Calculated properties

InAlP2 (P-4m2), interstitial Zn | r2SCAN, against HSE06's band edges | EC − ED 0.43 eV | depth of the defect's deepest level from the nearer band edge 0.73 eV
MgHg2Cd2Te5 (I-4m2), interstitial C atom (C_{i}) | r2SCAN+rVV10, against HSE06's band edges | EC − ED 0.72 eV | defect acceptor level above the valence band edge 0.87 eV | depth of the defect's deepest level from the nearer band edge 0.33 eV
Cu2CdSnSe2S2 (C2), interstitial Ni | r2SCAN, against HSE06's band edges | EC − ED 0.24 eV | depth of the defect's deepest level from the nearer band edge 0.24 eV
AgHg2AlS4 (I-42m), Ni substituting for Al (NiAl) | r2SCAN, against HSE06's band edges | EC − ED 1.53 eV | defect acceptor level above the valence band edge 1.02 eV | depth of the defect's deepest level from the nearer band edge 0.55 eV
NaGa3O5 (C2/m), interstitial H atom (H_{i}) | r2SCAN, against HSE06's band edges | EC − ED 0.71 eV | defect acceptor level above the valence band edge 3.48 eV | depth of the defect's deepest level from the nearer band edge 0.71 eV | formation energy of H_i⁺ at the VBM relative to H2 gas -1.32 eV